First-principles data

Ag2GeS3 (Cmc21) by HSE06 → net moment 0.0 μB per atom
manganous oxide (P321, no. 150) by r²SCAN+U → net moment 0.0 μB per atom